DFT results

Calculations on Ta6NbW5 in No. 71 with r²SCAN yield a formation energy of -0.1 eV per atom. Calculations on FrKF4 in C2/c with r²SCAN yield a formation energy of -2.0 eV per atom. With r2SCAN+rVV10, we obtain for InZrSbO6 in P-1 a formation energy of -2.4 eV per atom. With r2SCAN+U, we obtain for Mo6O11 in No. 2 a formation energy of -2.0 eV per atom. Calculations on K2AsTe2 in No. 62 with r2SCAN+rVV10 yield a formation energy of -0.8 eV per atom. With r²SCAN, we obtain for Sr2PdAu3 in No. 25 a formation energy of -0.7 eV per atom. With HSE, we obtain for Ag2CuSiSTe3 in Cm (remark: doubtful: it includes the strain energy of another functional's geometry) a formation energy of -0.2 eV per atom. With r2SCAN+rVV10, we obtain for Cm2CCl2 in No. 164 a formation energy of -1.6 eV per atom. Calculations on Ti3PdAl4 in No. 123 with r²SCAN yield a formation energy of -0.6 eV per atom. Calculations on YCoSn in No. 12 with r²SCAN yield a formation energy of -0.4 eV per atom. Calculations on ReO3F in P2/c with r2SCAN+rVV10 yield a formation energy of -1.9 eV per atom. With SOGGA, we obtain for Mg2Zn3S2Se3 in R3m a formation energy of -0.9 eV per atom. With r2SCAN+rVV10, we obtain for La4Mg3MnBi4 in No. 111 a formation energy of -0.6 eV per atom. With r²SCAN, we obtain for Hf3BeB4C in No. 187 a formation energy of -0.9 eV per atom. Calculations on Mg6Pd2Ga in Immm with r²SCAN yield a formation energy of -0.4 eV per atom. With GGA-PBEsol, we obtain for Rb3NbSe3Te in No. 160 a formation energy of -1.0 eV per atom.